DFT results

Calculations on antiperovskite Mg3NAs with TM yield a calculated direct band gap of 1.608 eV.
With HSE06 + spin-orbit coupling, we obtain for holes in α-RuP4 [P2_1/c] a (PF/τ)_max (300 K) of 23 ×10¹⁰ W/(m K² s), a (PF/τ)_max (600 K) of 59 ×10¹⁰ W/(m K² s) and a (PF/τ)_max (900 K) of 86 ×10¹⁰ W/(m K² s).
With r2SCAN, we obtain for Ca2RuCu3Ga4 [P-4m2] a ρλ product along the least favorable axis of 28.9 ×10⁻¹⁶ Ω m².
Calculations on YMg9Pd3 [C2/m] with r2SCAN yield an yttrium electric field gradient (Vzz) of 1.54 ×10²¹ V/m² and a (Vxx − Vyy)/Vzz at the Y site of 0.00.
With r2SCAN, we obtain for Sr2Au4Ga3Sb [P-4m2] a DOS at EF of 0.43 per eV per atom.
With r2SCAN+rVV10, we obtain for C6H11NO [C2/c] an effective electron mass at 32° to the ab-plane normal of 1.2 m0, an electron effective mass along the b axis of 3.1 m0 and a me* (32° from [100]) of 3.2 m0.
With r2SCAN+rVV10, we obtain for Eu2AtBr3 [P6_3mc] a magnetic moment of 2.3 μB per atom.
Calculations on CuGaSiSe4 [Aem2] with HSE06 yield a calculated band-gap energy of 1.4 eV.
Calculations on Rb2CaPaSe4 [P2/m] with r2SCAN+rVV10 yield a heat of formation of -1.8 eV atom⁻¹.
With r2SCAN, we obtain for DyNiSn [P-62m] (remark: 4f levels left out) a calculated band-gap energy of 0.0 eV.
Calculations on In2AlAs3 [I-4m2] with r2SCAN + spin-orbit coupling (remark: The undoped crystal's own electrons and holes change the coefficient by 10 μV/K or more up to 10¹⁸ per cm³ at 900 K, and the second set's often at heavier doping and lower temperature too. Those values hang on the gap, and on giving electrons and holes the same relaxation time. r2SCAN usually makes a gap too narrow. HSE06 gives these bands a gap of 1.03 eV) yield a conductivity-to-relaxation-time ratio (undoped, a direction, 600 K) of 0.0018 ×10¹⁸ per Ω m s, a conductivity-to-relaxation-time ratio (undoped, a direction, 900 K) of 0.042 ×10¹⁸ per Ω m s, an undoped electrical conductivity over relaxation time along the c axis at 600 K of 0.0013 ×10¹⁸ per Ω m s and an undoped electrical conductivity over relaxation time along the c axis at 900 K of 0.031 ×10¹⁸ per Ω m s.
With r2SCAN, we obtain for ZrPd3Ge2 [Pmc21] a σ_abs/V for a small spherical nanoparticle in water at λ = 400–700 nm of 14 μm²/μm³ and a σ_abs/V for a small spherical nanoparticle in water at λ = 700–1350 nm of 5.7 μm²/μm³.
Calculations on Nb5Ga3B [P6_3/mcm] with r2SCAN yield a calculated band-gap energy of 0.0 eV.
Calculations on ZnPbP2 [Aem2] with PBEsol yield a V/N of 24 Å^3/atom.
Calculations on C10H5FN2 [P-1] with r2SCAN+rVV10 shifted to the HSE06 gap yield a refractive index in the long-wavelength limit of 1.91, a clamped-ion dielectric permittivity ε(∞) of 3.64, a n at 589 nm of 2.05, a Δn(λ → ∞) of 0.759, a birefringence Δn at 589 nm of 1.011 and a direct absorption onset at α = 1 μm⁻¹ of 3.16 eV.
With r2SCAN, we obtain for YCo2Al3 [Cmcm] an average QTAIM atomic volume of Y of 16.2 Å^3, an average QTAIM atomic volume of Co of 23.6 Å^3 and an average QTAIM atomic volume of Al of 10.4 Å^3.